Simulation summary

* Os2PuSn2 (I4/mmm, tetragonal): DFT-PBEsol density 13.72 g/cm^3, mean nearest-neighbour distance 2.739 Å, unit-cell edge length a 4.338 Å, unit cell dimension c 11.09 Å, average distance from the Sn site to its 5 nearest neighbors 2.614 Å
* GeORu2 (R3m, rhombohedral): MACE-MPA-0 (machine-learned potential) atomic volume 12 Å^3/atom
* AgCa4Pd3 (Pmm2, orthorhombic): DFT-r2SCAN atomic volume 24 Å^3/atom
* CaAu3Si (P4/nmm): DFT-r2SCAN ΔEf -0.6 eV per atom
* OSiSr3 (Imma, orthorhombic): r²SCAN+rVV10 electron effective mass along the b axis 0.18 mₑ, electron effective mass me* along the a direction 0.20 mₑ, me* along c 0.21 mₑ
* potassium oxopentachlororhenate(V) (K2ReOCl5) (Pnma, orthorhombic): r²SCAN+rVV10 atomic volume 24 Å^3/atom
* Cl6CsNp2 (C2/m, monoclinic): r²SCAN+rVV10 spontaneous magnetization 0.31 T
* Cu2FeZr3S8 (R-3m): DFT-HSE06 calculated direct gap Eg^dir 0.82 eV
* Co2Cu2Ni (P1): DFT-HSE06 calculated band gap 0.0 eV
* Sb2Zn (P21/c, monoclinic): DFT (LDA) (remark: doubtful: it includes the strain energy of another functional's geometry) ΔEf 0.0 eV per atom
* BBaBrO3Pb (P3, trigonal), biaxial ε∥ = -1.2%, (0001) plane: DFT-PBEsol minimum optical phonon frequency ω_min at the Γ point (imaginary modes negative) 42.53 1/cm, orientationally averaged electronic relative permittivity εr,∞ 3.471, direction-averaged n(0) 1.863, birefringence (ne − no) -0.010
* ordered Sr0.75Ca0.25CuO2 (Pmmm, orthorhombic), (111) surface plane, terminated by half a layer of SrO, with CuO, SrO, CuO and CaO beneath, from the bulk band edges: DFT-r2SCAN surface ionization energy 4.4 eV
* C2H8Br3CuNO (P-1, triclinic): r²SCAN+rVV10 elastic shear modulus 7.2 GPa, modulus of elasticity in tension 18.9 GPa, Poisson's ratio 0.32, density 3.01 g/cm^3, bulk modulus under hydrostatic loading 16.2 GPa, universal anisotropic index 2.3